First-principles data

InSbSe2Te in R3m
functional: PBE+D3(BJ)
volume of the conventional unit cell (hexagonal axes): 411.2 Å³
number of atoms in the cell: 15

ZnNi₅ in #12
functional: r²SCAN
volume of the conventional unit cell (Z = 2): 130.2 Å³
volume per atom: 10.85 Å³

Na₂GeBr₄ in #65
functional: TM
volume of the conventional unit cell (14 atoms): 391.3 Å³

Co₄Nb₂Ta₂Si₃Ge in #121
functional: HSE06
volume of the conventional unit cell: 349.0 Å³
number of formula units Z: 2
volume per atom: 14.54 Å³

Al₅Cu in #164
functional: EAM (force field)
volume of the conventional unit cell (Z = 2): 192.8 Å³

BaCaZr2O6 in Fm-3m
functional: PBE
volume of the conventional unit cell (40 atoms): 588.2 Å³

Sc2AgAl in P4/mmm
functional: r²SCAN
volume of the conventional unit cell (4 atoms): 78.84 Å³

FeMn₂ in #8
functional: r²SCAN
volume of the conventional unit cell (Z = 4): 155.5 Å³
volume per atom: 12.96 Å³

Al3Co in Immm
functional: MACE-MPA-0 (machine-learned potential)
volume of the conventional unit cell: 120.5 Å³
number of atoms in the cell: 8

NiMo₃ in #221
functional: PW91
volume of the conventional unit cell: 57.97 Å³
number of formula units Z: 1

Cd₅Zr₂Li in #139
functional: r²SCAN
volume of the conventional unit cell (16 atoms): 326.7 Å³

CdZnCaBa in #216
functional: PET-OMat-S (machine-learned potential)
volume of the conventional unit cell: 509.9 Å³
number of formula units Z: 4

HfTi4O10 in P42/mnm
functional: r²SCAN
volume of the conventional unit cell: 324.6 Å³
number of formula units Z: 2

RuMoV in #129
functional: r2SCAN+D3(BJ)
volume of the conventional unit cell: 84.02 Å³
number of formula units Z: 2

CoFeAs in #189
functional: r²SCAN
volume of the conventional unit cell: 112.1 Å³
number of atoms in the cell: 9

TiGaBr6 in R-3
functional: OFR2
volume of the conventional unit cell (hexagonal axes): 620.3 Å³
number of formula units Z: 3
volume per atom: 25.84 Å³

NiAsSe in #31
functional: SevenNet-l3i5 (machine-learned potential)
volume of the conventional unit cell (Z = 2): 104.2 Å³

YLaPdCu in F-43m
functional: HISS
volume of the conventional unit cell: 375.2 Å³
number of atoms in the cell: 16

Bi₄InTi₃Rb₂ in #166
functional: PBEsol
volume of the conventional unit cell (hexagonal axes): 900.0 Å³
number of formula units Z: 3

AgAl2 in Fm-3m
functional: r²SCAN
volume of the conventional unit cell (12 atoms): 220.7 Å³

Ti3Ta in Cmcm
functional: r²SCAN
volume of the conventional unit cell (Z = 4): 279.7 Å³
volume per atom: 17.48 Å³

Ac₃KCs₂Te₆ in #12
functional: HSE06
volume of the conventional unit cell: 1083 Å³
number of formula units Z: 2
volume per atom: 45.12 Å³

Na₆CTe in #187
functional: LDA
volume of the conventional unit cell (Z = 1): 187.6 Å³

Cd₂MgS₂Se in #44
functional: MS-PBEl
volume of the conventional unit cell: 314.3 Å³
number of atoms in the cell: 12

delafossite AgScO₂
functional: PBEsol
volume of the conventional unit cell (hexagonal axes): 162.5 Å³
number of formula units Z: 3

CuAuAg₂ in #123
functional: PBEsol
volume of the conventional unit cell: 61.68 Å³
number of atoms in the cell: 4
volume per atom: 15.42 Å³

CeV2 in P6/mmm
functional: LDA
volume of the conventional unit cell (3 atoms): 52.56 Å³
volume per atom: 17.52 Å³

CdMg3ZnTe5 in Pm
functional: PBEsol
volume of the conventional unit cell: 648.8 Å³
number of formula units Z: 2

TiFe5Si4 in R-3m
functional: r²SCAN
volume of the conventional unit cell (hexagonal axes, 30 atoms): 316.8 Å³

ferruccite (sodium borofluoride) in #63
functional: PET-MAD (a learned potential that was trained on r2SCAN), at its own relaxed structure and not DFT's
volume of the conventional unit cell (Z = 4): 277.7 Å³
volume per atom: 11.57 Å³

Al₄Pt₅Rh in #123
functional: MACE-MPA-0 (machine-learned potential)
volume of the conventional unit cell (Z = 1): 145.6 Å³
volume per atom: 14.56 Å³

NbTiC₂ in #164
functional: r²SCAN
volume of the conventional unit cell: 45.28 Å³
number of formula units Z: 1